| Formula | Space group | System | Method | Remark | Result |
|---|---|---|---|---|---|
| TiAl3-type Pd₃In | I4/mmm | at 5 GPa | vdW-DF2 | - | lowest ω_opt(Γ) (< 0 if imaginary) 117.6 cm⁻¹ |
| MgHf₂Ti | P4/mmm | - | PBEsol | - | lowest ω_opt(Γ) (< 0 if imaginary) 80.42 cm⁻¹ |
| SnCd₃SSe₃ | R3m | at 0.5 GPa | PBEsol | - | lowest ω_opt(Γ) (< 0 if imaginary) 51.07 cm⁻¹ |
| RePd8 | I4/mmm | - | GFN1-xTB (tight binding) | - | lowest ω_opt(Γ) (< 0 if imaginary) -32.11 cm⁻¹ |
| corundum-type indium sulfide | - | - | PBEsol | - | lowest ω_opt(Γ) (< 0 if imaginary) 62.04 cm⁻¹ |
| LaAu2AgZn2 | P-3m1 | - | MACE-MPA-0 (machine-learned potential) | - | lowest ω_opt(Γ) (< 0 if imaginary) 52.01 cm⁻¹ |
| Y4IrAg3 | P4/mmm | - | PET-OMat-S (machine-learned potential) | - | lowest ω_opt(Γ) (< 0 if imaginary) 46.10 cm⁻¹ |
| Sr₂LaInTe₄ | P2/m | - | PET-OMat-S (machine-learned potential) | - | lowest ω_opt(Γ) (< 0 if imaginary) 40.22 cm⁻¹ |
| MgBeSn2P2As2 | P1 | +2% biaxial strain in the (001) plane | PBEsol | - | lowest ω_opt(Γ) (< 0 if imaginary) 75.34 cm⁻¹ |
| MgRuGa | Pmmm | (100) biaxial strain, ε_∥ = +2.4%, ε_⊥ = 0 | SG4 | - | lowest ω_opt(Γ) (< 0 if imaginary) 136.5 cm⁻¹ |
| RhFeBi₂O₈ | Cmmm | - | SevenNet-l3i5 (machine-learned potential) | - | lowest ω_opt(Γ) (< 0 if imaginary) 49.09 cm⁻¹ |
| GdGa₃O₆ | R3 | - | HSE06 | - | lowest ω_opt(Γ) (< 0 if imaginary) 127.8 cm⁻¹ |
| 2-manganese tetraphosphide | - | -1% (010) biaxial strain | r²SCAN | - | lowest ω_opt(Γ) (< 0 if imaginary) 172.8 cm⁻¹ |
| velikite (Cu₂HgSnS₄) | - | -2.4% strain applied along the [100] axis | PBEsol | - | lowest ω_opt(Γ) (< 0 if imaginary) 43.95 cm⁻¹ |
| Ba₄N₂HCl | R3̄m | in the Sr₄N₂HCl lattice | PBEsol | - | lowest ω_opt(Γ) (< 0 if imaginary) 15.72 cm⁻¹ |
| CdCuOS | P4/nmm | - | r²SCAN | - | lowest ω_opt(Γ) (< 0 if imaginary) 27.67 cm⁻¹ |
| BaSnTeO₆ | P6̄c2 | - | r²SCAN+D3(BJ)-ATM | - | lowest ω_opt(Γ) (< 0 if imaginary) 52.38 cm⁻¹; mean electronic dielectric constant ε_∞ 3.239; mean long-wavelength refractive index 1.800; birefringence Δn (n_e − n_o) -0.122 |
| MgHfZnGa | Pmmm | (010) biaxial strain, ε_∥ = +2.25%, ε_⊥ = 0 | HSE06 | - | lowest ω_opt(Γ) (< 0 if imaginary) 115.2 cm⁻¹ |
| TaAu₅ | C2/m | -1.5% (001) biaxial strain | EAM (force field) | doubtful: it relaxed to a cell whose proportions differ from the given one's by over 8% | lowest ω_opt(Γ) (< 0 if imaginary) 30.66 cm⁻¹ |
| NiInCu₂ | I4̄m2 | in the NiAgCu₂ lattice | PBEsol | - | lowest ω_opt(Γ) (< 0 if imaginary) 138.9 cm⁻¹ |
| Ir₂GaAl | P4/mmm | - | BEEF-vdW | - | lowest ω_opt(Γ) (< 0 if imaginary) 82.23 cm⁻¹ |
| Zr3S2Se4 | P-3m1 | +2% biaxial strain in the (0001) plane | rVV10 | - | lowest ω_opt(Γ) (< 0 if imaginary) 20.66 cm⁻¹ |
| La3CuSnSe7 | P63 | -3% uniaxial strain along [11-20] | PBEsol | - | lowest ω_opt(Γ) (< 0 if imaginary) 36.46 cm⁻¹ |
| B20 nickel monosilicide | P2₁3 | -3% (001) biaxial strain | HSEsol | - | lowest ω_opt(Γ) (< 0 if imaginary) 98.94 cm⁻¹ |
| SnGe₆Si | P3m1 | - | GFN1-xTB (tight binding) | - | lowest ω_opt(Γ) (< 0 if imaginary) 32.21 cm⁻¹ |
| Pt₂Pd₂Zn | Immm | - | r²SCAN | - | lowest ω_opt(Γ) (< 0 if imaginary) 56.25 cm⁻¹ |
| Ca₃GeO | Imma | +2.25% (001) biaxial strain | MACE-MPA-0+D3(BJ) (machine-learned potential) | - | lowest ω_opt(Γ) (< 0 if imaginary) -46.08 cm⁻¹ |
| MnZnSe₂ | P4̄m2 | - | r²SCAN+rVV10 | not the ground state | lowest ω_opt(Γ) (< 0 if imaginary) 94.93 cm⁻¹ |
| NbMo₅ | Cmmm | - | PBEsol | - | lowest ω_opt(Γ) (< 0 if imaginary) 170.3 cm⁻¹; e-ph coupling constant 0.315; average distance an electron travels between collisions at 300 K 14.78 nm |
| NbCu₂ | I4/mmm | - | BEEF-vdW | - | lowest ω_opt(Γ) (< 0 if imaginary) 147.0 cm⁻¹ |
| TlSiS3 | P-31m | - | r²SCAN+D3(BJ) | - | lowest ω_opt(Γ) (< 0 if imaginary) 28.88 cm⁻¹ |
| chalcopyrite zinc tin nitride | - | -0.5% (001) biaxial strain | HSE06 | - | lowest ω_opt(Γ) (< 0 if imaginary) 146.1 cm⁻¹ |